1. FeCoSn (P63/mmc): LDA (VWN) magnetic moment 2.99 μB per formula unit
2. Cu3SbSe3 (R-3): r2SCANh total magnetic moment per formula unit 0.00 μB
3. Pb₃O₄ (lead tetroxide) (Pbam, no. 55): DFT (r2SCAN) total spin moment 0.00 μB per formula unit
4. Cu2 Fe2 O13 Sr2 Y4 (C2/c, no. 15): r2SCAN+U net magnetic moment 0.00 μB per formula unit
5. K2 Sr1 Te2 (P3̄m1, no. 164): r2SCAN+rVV10 total magnetic moment per formula unit 0.00 μB
6. CsK2ScV2O8 (P-3m1): DFT (r2SCAN) net magnetic moment 0.00 μB per formula unit
7. Ge1 Na1 P1 (P6₃mc, no. 186): DFT (r2SCAN) magnetic moment per formula unit 0.00 μB
8. beta-Sn2P2O7 (P-1): DFT (r2SCAN) magnetic moment 0.00 μB/formula unit
9. spinel CuV₂S₄: vdW-DF-cx (remark: in its own antiferromagnetic order) total magnetic moment 0.00 μB/formula unit
10. C2 In1 Sn1 V4 (P6̄m2, no. 187): DFT (r2SCAN) magnetic moment per formula unit 0.00 μB
11. Co7 Ge6 Zr4 (Im3̄m, no. 229): DFT-PBE magnetic moment 0.00 μB/formula unit
12. F16 Mn7 (P1̄, no. 2): r2SCAN+U magnetic moment 23.0 μB per formula unit